Simulation summary

At the DFT (r2SCAN) level, F5NaOTe [No. 1] shows a unit-cell volume of 119.8 Å³ and a number of atoms in the cell of 8.
At the DFT (r2SCAN) level, Co8MnY3 [No. 166] shows a volume of the conventional unit cell (hexagonal axes, 36 atoms) of 535.7 Å³.
At the DFT (PBEsol) level, Cd4SSeTe2 [Pm] shows a unit cell volume of 241.7 Å³, a number of formula units Z of 1 and a volume per atom of 30.21 Å³.
According to DFT (r2SCAN), hcp Cu has a volume of the conventional unit cell (2 atoms) of 23.16 Å³ and a volume per atom of 11.58 Å³.
At the DFT (r2SCAN) level, Co4Ge2ScSn4 [No. 121] shows a volume of the conventional unit cell of 372.0 Å³ and a number of formula units Z of 2.
At the hybrid DFT (HSE06) level, CaCsF7Th [No. 38] shows a unit-cell volume (20 atoms) of 395.8 Å³ and a volume per atom of 19.79 Å³.
At the r²SCAN-L level, TiO [P-62m] shows a unit cell volume (Z = 3) of 62.06 Å³.
At the DFT (r2SCAN) level, BiGe2Mg2P3 [No. 5] shows a conventional cell volume of 392.0 Å³ and a number of atoms in the cell of 16.
At the hybrid DFT (HSE06) level, Au4Pd3ScTi [No. 8] shows a conventional cell volume of 295.1 Å³ and a number of atoms in the cell of 18.
According to DFT (PBEsol), AuTa3 [No. 123] has a unit-cell volume (Z = 1) of 69.70 Å³ and a volume per atom of 17.43 Å³.
According to r²SCAN+rVV10, Cu2MnSe4Si [No. 7] has a unit cell volume (Z = 2) of 342.4 Å³.
According to optB86b-vdW, PdPb2Bi2 [P4/nmm] has a unit cell volume of 271.0 Å³ and a number of atoms in the cell of 10.
At the r²SCAN+D3(BJ)-ATM level, AlCu2InSe4 [No. 82] shows a cell volume V (16 atoms) of 364.3 Å³ and a volume per atom of 22.77 Å³.
At the SevenNet-0 (machine-learned potential) level, CaCdSb2Zn [No. 156] shows a unit cell volume of 140.2 Å³, a number of formula units Z of 1 and a volume per atom of 28.04 Å³.
At the DFT (PBEsol) level, Hg6SeTe5 [No. 156] (remark: doubtful) shows a volume of the conventional unit cell (12 atoms) of 403.1 Å³ and a volume per atom of 33.59 Å³.
At the DFT (r2SCAN) level, Al2MgO4 [No. 62] shows a unit-cell volume (Z = 4) of 274.7 Å³ and a volume per atom of 9.810 Å³.